{"compound": "Br6Mg", "space_group": "P-1, #2", "method": "r2SCAN+rVV10", "computed minimum direct band gap [eV]": 1.76}
{"compound": "Sr3Ti2O5F4", "space_group": "I4/mmm", "system": "(001) surface, ending in half a plane of F over Sr", "method": "r2SCAN", "computed E_gap at the surface [eV]": 2.02}
{"compound": "Ba4SSeTe2", "space_group": "P2/m, #10", "method": "r2SCAN+SOC", "Seebeck coefficient along the most conductive principal axis at 900 K without doping [uV/K]": -436, "S (undoped, second-best conducting axis, 900 K) [uV/K]": -478, "undoped Seebeck coefficient along the third-best conducting direction at 900 K [uV/K]": -687}
{"compound": "Al2NZr3 (100) surface", "space_group": "P4132, #213", "method": "r2SCAN", "surface formation energy [J/m2]": 1.99}
{"compound": "a-Hf2Si2N2O5", "system": "H_O defect, mean over sites, Fermi level at the valence band's top, against H2 molecules and O2 molecules", "method": "HSE06", "remark": "this method failed its lab check in oxides; a learned potential made the glass", "formation energy of the defect with charge +1 [eV]": 2.35, "formation energy of the defect with charge 0 [eV]": 5.95, "formation energy of the defect with charge -1 [eV]": 8.55}
{"compound": "CaPtGeO6", "space_group": "P-31c", "system": "at 300 K", "method": "r2SCAN", "3rd-order/2nd-order force ratio in percent for thermal displacements with classical statistics": 14, "four-phonon share of heat-carrying phonon scattering in per cent": 4, "percentage of lattice thermal conductivity from wave-like tunnelling": 2}
{"compound": "MgSe2Zn", "space_group": "P-4m2, #115", "system": "V_Zn defect", "method": "HSE06", "(−1/−2) charge transition level above the VBM [eV]": 1.06, "(−1/−2) charge transition level below the CBM [eV]": 1.88}
{"compound": "Hg2SSe", "space_group": "I-42d", "method": "r2SCAN", "remark": "without LO-TO splitting", "top zone-centre optical mode [1/cm]": 259}
{"compound": "In2CrTeO8", "space_group": "Cmmm", "system": "N substituting for O (next to 1 Cr), 1 in 16", "method": "r2SCANh", "computed largest energy gap near the Fermi level [eV]": 1.651, "computed energy gap between occupied and unoccupied states [eV]": 1.651, "net magnetic moment of the simulation cell (spin only) [μ_B]": 3, "max. atomic spin moment m_s [μ_B]": 1.869}
{"compound": "C14H10N2O9Zn", "space_group": "C2/c, #15", "method": "HSE06", "computed band gap E_g [eV]": 4.37}
{"compound": "CoO2", "space_group": "C2/m, #12", "method": "r2SCAN+U+rVV10", "m_h* (2° from c) [m_e]": 1.6, "m*_h,b [m_e]": 2.3, "effective hole mass along a direction tilted 2° from the normal to the b–c plane [m_e]": 2.5}
{"compound": "CaMg3O4", "space_group": "Cmmm", "method": "r2SCAN", "highest polar longitudinal optical phonon frequency [1/cm]": 682}